Computed values

| Formula | Space group | Functional | Result |
|---|---|---|---|
| Sr3MgNb2O9 | P-3m1 | r2SCAN | 11 component of the elastic stiffness tensor in Voigt notation 273 GPa; 12 component of the elastic stiffness tensor in Voigt notation 89.7 GPa; 13 component of the elastic stiffness tensor in Voigt notation 88.1 GPa; 33 component of the elastic stiffness tensor in Voigt notation 278 GPa; 44 component of the elastic stiffness tensor in Voigt notation 86.9 GPa; 14 component of the elastic stiffness tensor in Voigt notation 2.6 GPa |
| HfVSi | P4/nmm | r2SCAN | 11 component of the elastic stiffness tensor in Voigt notation 220 GPa; 12 component of the elastic stiffness tensor in Voigt notation 191 GPa; 13 component of the elastic stiffness tensor in Voigt notation 92.5 GPa; 33 component of the elastic stiffness tensor in Voigt notation 355 GPa; 44 component of the elastic stiffness tensor in Voigt notation 118 GPa; 66 component of the elastic stiffness tensor in Voigt notation 170 GPa |
| Ba3In2(PO4)4 | No. 14 | r2SCAN | 11 component of the elastic stiffness tensor in Voigt notation 56.4 GPa; 12 component of the elastic stiffness tensor in Voigt notation 39.4 GPa; 13 component of the elastic stiffness tensor in Voigt notation 49.3 GPa; 22 component of the elastic stiffness tensor in Voigt notation 100 GPa; 23 component of the elastic stiffness tensor in Voigt notation 32.3 GPa; 33 component of the elastic stiffness tensor in Voigt notation 169 GPa |
| Li2Ba4Cd3P6 | No. 63 | r²SCAN+rVV10 | 11 component of the elastic stiffness tensor in Voigt notation 105 GPa; 12 component of the elastic stiffness tensor in Voigt notation 32.8 GPa; 13 component of the elastic stiffness tensor in Voigt notation 28.9 GPa; 22 component of the elastic stiffness tensor in Voigt notation 91.3 GPa; 23 component of the elastic stiffness tensor in Voigt notation 22.6 GPa; 33 component of the elastic stiffness tensor in Voigt notation 98.2 GPa |